Crystal; Space group; Case; experiment; Functional; Result
BaZnO2; P3121; -3% uniaxial strain along [1-100], other dimensions held; -; r2SCAN; lowest ω_opt(Γ) (< 0 if imaginary) 78.15 cm^-1
Rb2Li2PtO4; C2/m; -; -; SevenNet-0 (machine-learned potential); lowest ω_opt(Γ) (< 0 if imaginary) 53.46 cm^-1
Zr3Te2Se; R32; -; -; optB88-vdW; lowest ω_opt(Γ) (< 0 if imaginary) 107.3 cm^-1
cupric oxide (CuO); F-43m; -2.4% uniaxial strain along [110]; -; r2SCAN; lowest ω_opt(Γ) (< 0 if imaginary) 319.4 cm^-1
Li3ClI2; Imm2; -; -; PBEsol; "lowest ω_opt(Γ) (< 0 if imaginary) 41.70 cm^-1; mean clamped-ion dielectric constant 3.138; orientationally averaged refractive index in the long-wavelength limit 1.771"
TaCu3; Pm-3m; -; -; SevenNet-0 (machine-learned potential); lowest ω_opt(Γ) (< 0 if imaginary) 134.3 cm^-1
TiRu2; Fd-3m; on the lattice of TiCo2; -; HISS+SOC; lowest ω_opt(Γ) (< 0 if imaginary) -168.2 cm^-1
LiLu2RuO6; P2_1/c; -0.8% uniaxial strain along [010]; -; HSE06; lowest ω_opt(Γ) (< 0 if imaginary) 59.31 cm^-1
NaAlBiH; P6_3mc; -; -; WC; lowest ω_opt(Γ) (< 0 if imaginary) 31.41 cm^-1
AgGaTe2; I-42d; -1.5% uniaxial strain along [110]; -; r2SCAN; lowest ω_opt(Γ) (< 0 if imaginary) 30.02 cm^-1
MgHgTe2; P-4m2; +1% biaxial strain in the (001) plane; -; vdW-DF3-opt1; lowest ω_opt(Γ) (< 0 if imaginary) 27.29 cm^-1
Sc5Ni3; P4/mmm; -; -; PET-OMat-S (machine-learned potential); lowest ω_opt(Γ) (< 0 if imaginary) 56.25 cm^-1
CsCo2P2; I4/mmm; -; -; PBEsol; lowest ω_opt(Γ) (< 0 if imaginary) 75.59 cm^-1
Hf3VN4; Pmm2; -; -; PBEsol; "lowest ω_opt(Γ) (< 0 if imaginary) 129.4 cm^-1; electron-phonon mass enhancement parameter λ 0.608; mean free path of electrons at room temperature 3.077 nm"
wurtzite BP; P63mc; -; -; PBEsol; lowest ω_opt(Γ) (< 0 if imaginary) 209.6 cm^-1
SrAlGaB2O7; R3; -3% biaxial strain in the (0001) plane; -; HSE06; lowest ω_opt(Γ) (< 0 if imaginary) -41.56 cm^-1
MoPAs; Cmc2_1; -1.5% biaxial strain in the (001) plane; -; MACE-MPA-0 (machine-learned potential); lowest ω_opt(Γ) (< 0 if imaginary) 131.6 cm^-1
TiNbVBi; I4/mmm; -; -; HSE06; lowest ω_opt(Γ) (< 0 if imaginary) 83.83 cm^-1
germanium diselenide (GeSe2); I-42d; -1.5% biaxial strain in the (110) plane; unstrained GeSe2 (phase not stated): refractive index = 3.32 (at 589 nm, greatest principal value); r2SCAN; "lowest ω_opt(Γ) (< 0 if imaginary) 57.50 cm^-1; mean clamped-ion dielectric constant 6.595; orientationally averaged refractive index in the long-wavelength limit 2.568"
AlB2-type HfB2; P6/mmm; +3% uniaxial strain along [11-20], other dimensions held; -; rev-vdW-DF2; lowest ω_opt(Γ) (< 0 if imaginary) 422.1 cm^-1
Co2Ge2STe3; R3m; on the lattice of Sn2Ge2STe3; -; r2SCAN; lowest ω_opt(Γ) (< 0 if imaginary) -31.75 cm^-1
InCl2Br; C2/m; -; -; PET-OMat-S+D3(BJ) (machine-learned potential); lowest ω_opt(Γ) (< 0 if imaginary) 53.31 cm^-1
Mg3CdO4; Pmmm; +1.5% uniaxial strain along [100], other dimensions held; -; r2SCAN; "lowest ω_opt(Γ) (< 0 if imaginary) 117.3 cm^-1; mean clamped-ion dielectric constant 3.592; orientationally averaged refractive index in the long-wavelength limit 1.895"
Zr3As; Pm-3n; -; -; optPBE-vdW; lowest ω_opt(Γ) (< 0 if imaginary) 72.40 cm^-1
Hg5Se2Te3; R3m; +1.5% uniaxial strain along [1-100], other dimensions held; -; Stillinger-Weber (force field); lowest ω_opt(Γ) (< 0 if imaginary) 22.57 cm^-1
Cd2Zn3SSe4; R3m; -1.5% biaxial strain in the (11-20) plane; -; HSE06; lowest ω_opt(Γ) (< 0 if imaginary) 28.69 cm^-1
SrLa2Te2F4; I4/mmm; -; -; PBEsol; lowest ω_opt(Γ) (< 0 if imaginary) 63.04 cm^-1
GaAl3AsBi3; P3m1; -; -; r2SCAN; lowest ω_opt(Γ) (< 0 if imaginary) 30.96 cm^-1
TlScF6; R-3; -; -; HISS; lowest ω_opt(Γ) (< 0 if imaginary) 29.89 cm^-1
AgSn3; R-3m; -; -; HSE06; lowest ω_opt(Γ) (< 0 if imaginary) 79.19 cm^-1
delafossite AgAlO2; R-3m; -; -; PBEsol; "lowest ω_opt(Γ) (< 0 if imaginary) 99.67 cm^-1; mean clamped-ion dielectric constant 6.020; orientationally averaged refractive index in the long-wavelength limit 2.454; optical birefringence (extraordinary minus ordinary) -0.170"
InGa5Bi6; P3m1; at 4 GPa; -; r2SCAN; lowest ω_opt(Γ) (< 0 if imaginary) 17.13 cm^-1